First-principles data

DFT (r2SCAN) predicts that UAsTe (P4/nmm) (remark: the magnetic order is undecided) has a magnetic moment of 2.5 μB/formula unit.

DFT (r2SCAN) predicts that cubic nickel diarsenide has a magnetic moment of 0.00 μB/formula unit.

DFT (r2SCAN) gives Pr3SbO7 (Cmcm) (remark: 4f moments left out) a magnetic moment of 0.00 μB/formula unit.

DFT (r2SCAN) gives Ga2SnAs2 (gallium tin arsenide) (Imm2, No. 44) a magnetic moment of 0.00 μB/formula unit.